When NbCoNiAl (F-43m) (+1% [111] uniaxial strain) is calculated with PBEsol+DMFT, the Sommerfeld coefficient is 18.156 mJ/(mol K²). When TiWN$_{2}$ (Pmm2) is calculated with PBEsol+DMFT, the Sommerfeld coefficient is 0.252 mJ/(mol K²). We ran r2SCAN on Ca$_{2}$LaIr$_{9}$ (R-3m) and found that its energy above the ground-state hull is 43 meV atom⁻¹, its cohesive energy is 6.44 eV per atom, its DOS at E$_{F}$ is 0.94 per eV per atom, its band-structure Sommerfeld coefficient γ$_{band}$ is 26.5 mJ/(mol K²), its D$_{calc}$ is 15.11 g/cm³ and its energy of formation including the spin-orbit interaction is -0.442 eV per atom. When WPdPt$_{2}$ (P4/mmm) is calculated with r2SCAN, the energy above the ground-state hull is 24 meV atom⁻¹, the cohesive energy is 6.11 eV per atom, the DOS at E$_{F}$ is 0.79 per eV per atom, the band-structure Sommerfeld coefficient γ$_{band}$ is 7.44 mJ/(mol K²), the D$_{calc}$ is 18.56 g/cm³ and the energy of formation including the spin-orbit interaction is -0.236 eV per atom.